DFT results

With r²SCAN, we obtain for GaPt9Y3B2 (P-3m1) an occupation n_4p per Ga atom of 2.4, an occupied Ga 4p band center relative to the Fermi level of -4.21 eV, an occupation n_2p per B atom of 2.7 and an occupied B 2p band center relative to the Fermi level of -5.63 eV.

Calculations on Ga2Ir3Ti2 (R-3m) with r²SCAN yield an occupation n_3d per Ti atom of 2.8, an occupied Ti 3d band center relative to the Fermi level of -3.04 eV, an occupation n_5d per Ir atom of 8.0, an occupied Ir 5d band center relative to the Fermi level of -3.54 eV, an occupation n_4s per Ga atom of 1.1 and an occupied Ga 4s band center relative to the Fermi level of -7.37 eV.

Calculations on ZrEuI6 (C2/c) with r2SCAN+rVV10 yield an occupation n_5d per Eu atom of 1.4, an occupation n_4f per Eu atom of 6.9, a normalized first moment of the occupied Eu 4f projected density of states about the VBM of -0.08 eV, an occupation n_4d per Zr atom of 2.6, an occupation n_5p per I atom of 5.2 and a normalized first moment of the occupied I 5p projected density of states about the VBM of -3.17 eV.

Calculations on GaNi2ScCa (Imm2) with r²SCAN yield an occupation n_4p per Ga atom of 2.9 and an occupied Ga 4p band center relative to the Fermi level of -2.63 eV.

Calculations on Au3Pd2Ba (P6/mmm) with r²SCAN yield an occupation n_5p per Ba atom of 6.0, an occupied Ba 5p band center relative to the Fermi level of -13.37 eV, an occupation n_4d per Pd atom of 9.6, an occupied Pd 4d band center relative to the Fermi level of -2.15 eV, an occupation n_5d per Au atom of 9.7 and an occupied Au 5d band center relative to the Fermi level of -4.37 eV.

Calculations on SnMgRbCs (Amm2) with r²SCAN yield an occupation n_5p per Cs atom of 6.0, a normalized first moment of the occupied Cs 5p projected density of states about the VBM of -9.93 eV, an occupation n_4p per Rb atom of 6.0, a normalized first moment of the occupied Rb 4p projected density of states about the VBM of -12.70 eV, an occupation n_5s per Sn atom of 1.8 and a normalized first moment of the occupied Sn 5s projected density of states about the VBM of -6.34 eV.

Calculations on PdY2Ge3 (Pmm2) with r²SCAN yield an occupation n_4p per Ge atom of 3.0 and an occupied Ge 4p band center relative to the Fermi level of -3.38 eV.

With r2SCAN+rVV10, we obtain for C26H34Br2N2 (P-1) an occupation n_4p per Br atom of 5.0 and a normalized first moment of the occupied Br 4p projected density of states about the VBM of -2.67 eV.

With r2SCAN+rVV10, we obtain for BiSn2Sr2 (Cmmm) an occupation n_5s per Sn atom of 1.5, an occupied Sn 5s band center relative to the Fermi level of -7.47 eV, an occupation n_5p per Sn atom of 3.2, an occupied Sn 5p band center relative to the Fermi level of -2.45 eV, an occupation n_6s per Bi atom of 1.9 and an occupied Bi 6s band center relative to the Fermi level of -10.71 eV.

Calculations on Ga2CuPdSr (P4/nmm) with r²SCAN yield an occupation n_4d per Pd atom of 9.3, an occupied Pd 4d band center relative to the Fermi level of -3.42 eV, an occupation n_3d per Cu atom of 9.7, an occupied Cu 3d band center relative to the Fermi level of -3.23 eV, an occupation n_4s per Ga atom of 1.4 and an occupied Ga 4s band center relative to the Fermi level of -6.23 eV.

Calculations on La2Pt4Ge3P (P-4m2) with r²SCAN yield an occupation n_4s per Ge atom of 1.4, an occupied Ge 4s band center relative to the Fermi level of -9.21 eV, an occupation n_4p per Ge atom of 2.8, an occupied Ge 4p band center relative to the Fermi level of -3.78 eV, an occupation n_3p per P atom of 3.5 and an occupied P 3p band center relative to the Fermi level of -4.65 eV.

With r2SCAN+rVV10, we obtain for C2H12Cl2N8O10Sr (P-1) an occupation n_1s per H atom of 0.5, a normalized first moment of the occupied H 1s projected density of states about the VBM of -6.91 eV, an occupation n_3p per Cl atom of 1.4 and a normalized first moment of the occupied Cl 3p projected density of states about the VBM of -7.98 eV.